Calculated properties

* hafnium titanium nitride (Hf<sub>3</sub>TiN<sub>2</sub>) (C2/m): r²SCAN (remark: the magnetic order is undecided) largest atomic moment 0.39 μB, magnetisation 0.00 T, size of the spin polarisation at Fermi level 0.00 %, lead of parallel spins over the best other order -3 meV per magnetic atom
* Rb2PtC2 (P-3m1), (10-10) surface, ending in Rb over PtC2: r²SCAN (remark: The ionisation energy lies outside the usual range, so it may be wrong) filled surface states above valence top 0.16 eV, tensile surface stress averaged over directions 0.3 N/m
* Cs2PdI2Br4 (I4/mmm), (112) surface, ending in Br over I: r2SCAN+rVV10 tensile surface stress averaged over directions 0.1 N/m
* C<sub>6</sub>H<sub>14</sub>ClNO (P2<sub>1</sub>): r2SCAN+rVV10 hole mass (along b) 4.6 m_e
* Hf2VS6 (R-3), +3% biaxial strain in the (0001) plane: r2SCAN+D3(BJ) calculated band gap 0.00 eV
* chromium zirconium tungsten nitride (CrZrWN<sub>3</sub>) (P3m1): PET-OMat-S (machine-learned potential) elastic constant C11 477.2 GPa, elastic constant C12 132.0 GPa, elastic constant C13 114.6 GPa, elastic constant C33 537.0 GPa, elastic constant C44 -175.4 GPa
* AgCu<sub>2</sub>O<sub>2</sub>(SO<sub>4</sub>)<sub>2</sub> (C2/m), (10-1) surface plane, top layer a half layer of Ag, then O: r²SCAN tensile surface stress averaged over directions -0.8 N/m
* a-Si<sub>0.61</sub>Y<sub>0.39</sub>O<sub>1.8</sub>: r2SCAN+rVV10 (remark: a learned potential made the glass) harmonic heat capacity (100 K) 0.226 J/(g K), harmonic heat capacity (150 K) 0.345 J/(g K), harmonic heat capacity (200 K) 0.439 J/(g K), harmonic heat capacity (250 K) 0.514 J/(g K), harmonic heat capacity (300 K) 0.574 J/(g K), harmonic heat capacity (400 K) 0.662 J/(g K)
* Sr-Mg-Bi compound SrMg<sub>5</sub>Bi<sub>4</sub> (P-3m1), holes in the valence band: r2SCAN + spin-orbit coupling (remark: The undoped crystal's own electrons and holes change the coefficient by 10 μV/K or more up to 10¹⁹ per cm³ at 300 K, up to 10²⁰ at 600 K and up to 10²⁰ at 900 K, and the second set's often at heavier doping and lower temperature too. Those values, of which some even have their sign reversed, hang on the gap, and on giving electrons and holes the same relaxation time. r2SCAN usually makes a gap too narrow. HSE06 gives these bands no gap) highest power factor over relaxation time (with a coefficient of at least 100 microvolt per K, 300 K) 2.8 ×10¹⁰ W/(m K² s), highest power factor over relaxation time (with a coefficient of at least 100 microvolt per K, 600 K) 9.3 ×10¹⁰ W/(m K² s), highest power factor over relaxation time (with a coefficient of at least 100 microvolt per K, 900 K) 13 ×10¹⁰ W/(m K² s)
* Nb<sub>4</sub>GaC<sub>2</sub>N (P-6m2): r²SCAN volume 12.9 Å³/atom
* Sr-Ir-Sn compound Sr<sub>2</sub>Ir<sub>2</sub>Sn (C2/c): r²SCAN energy of formation -0.55 eV/atom
* magnesium cobalt phosphide (Mg<sub>2</sub>Co<sub>2</sub>P) (P4/mbm): r²SCAN volume 13.9 Å³/atom
* palladium phosphide (Pd<sub>4</sub>P) (I4<sub>1</sub>/a): r²SCAN bulk modulus 165 GPa; vs experiment: Pd4P (amorphous): bulk modulus 160 GPa
* SrCaI<sub>2</sub>Br<sub>2</sub> (C2/m): HSE calculated layer band gap 5.48 eV
* strontium bismuth oxide (SrBiO<sub>3</sub>) (C2/m): r²SCAN (remark: without LO-TO splitting) top optical phonon 542 cm-1
* yttrium americium oxide (YAm<sub>2</sub>O<sub>6</sub>) (Immm): r²SCAN sizes of spin moments (with spin-orbit coupling, Am) 4.32 μB, sizes of spin moments (with spin-orbit coupling, O) 0.15 μB, net spin moment (with spin-orbit coupling) 8.69 μB per formula unit